Calculated properties

Crystal	Space group	Theory	Result
CdO	Pm-3n	r2SCANh	unit cell volume (12 atoms) 241.7 Å³
monoclinic HfN4Zn2Zr	P2/m	DFT-PBEsol	unit cell volume (8 atoms) 88.34 Å³
orthorhombic GeMgO4Zn	Imma	rigid-ion Morse (force field)	volume of the unit cell 285.7 Å³; number of formula units Z 4; volume per atom 10.20 Å³
monoclinic Hf2O6Te	P2_1	DFT (r2SCAN)	unit cell volume 237.1 Å³; number of atoms in the cell 18; volume per atom 13.17 Å³